{"compound": "Na5CrCl8", "space_group": "Cmmm", "method": "r2SCAN + SOC", "spin magnetisation [T]": 0.11}